Calculated properties

Within PBE, Eu2SiO4 (space group P2_1/m, #11) is found to have a cell volume V of 213.8 Å³ and a number of atoms in the cell of 14.
CuNa2LiO2 (space group I4/mmm, #139) was studied in PET-MAD-S 1.6+D3(BJ) (machine-learned potential), where its conventional cell volume (12 atoms) equals 161.4 Å³.
Ga4Cu2S6IBr (space group P1, #1) was studied in r2SCAN, where its volume of the unit cell (14 atoms) equals 309.3 Å³.
rocksalt NaH was studied in PBEsol, where its unit-cell volume (Z = 4) equals 109.1 Å³ and its volume per atom equals 13.63 Å³.
Within r2SCAN, Al5PAs2Sb2 (space group Imm2, #44) is found to have a conventional cell volume of 496.8 Å³, a number of formula units Z of 2 and a volume per atom of 24.84 Å³.
Within PET-OMAD-S (machine-learned potential), W2CSi (space group R-3m, #166) is found to have a volume of the conventional unit cell (hexagonal axes, 12 atoms) of 149.8 Å³.
BeMgSe2 (space group I-42d, #122) was studied in r2SCAN+rVV10, where its volume of the conventional unit cell equals 338.2 Å³ and its number of atoms in the cell equals 16.
Zn4SeS3 (space group Cm) was studied in Stillinger-Weber (force field), where its volume of the conventional unit cell equals 329.7 Å³ and its number of formula units Z equals 2.
zinc-blende SiGe (space group F-43m) was studied in PBEsol, where its cell volume V equals 171.6 Å³ and its number of formula units Z equals 4.
Within r2SCAN+D3(BJ)-ATM, elpasolite AlNaK2F6 is found to have a unit cell volume (Z = 4) of 522.1 Å³.
Within r2SCAN+rVV10, Pu2SbTe (space group P4/mmm, #123) is found to have a cell volume V of 125.4 Å³ and a number of atoms in the cell of 4.
AlGeO3 (space group P-31m) was studied in PET-OMat-S+D3(BJ) (machine-learned potential), where its volume of the unit cell (Z = 2) equals 117.6 Å³.
Hg2BaO2 (space group C2/m, #12) was studied in r2SCAN+rVV10, where its unit cell volume (Z = 2) equals 219.1 Å³.
Within r2SCAN, CdI2-type SnSe2 is found to have a volume of the conventional unit cell of 83.37 Å³, a number of atoms in the cell of 3 and a volume per atom of 27.79 Å³.
Within r2SCAN+D3(BJ), AlB2N3 (space group R32, #155) is found to have a volume of the conventional unit cell (hexagonal axes, Z = 6) of 380.0 Å³.
Within r2SCAN+rVV10, monoclinic MnSb2S4 (space group C2/m) is found to have a unit cell volume of 657.2 Å³ and a number of formula units Z of 4.